Simulation summary

[r2SCAN] Cs2Pt3AgTl4 [P6/mmm]: total magnetic moment = 0.00 μB per formula unit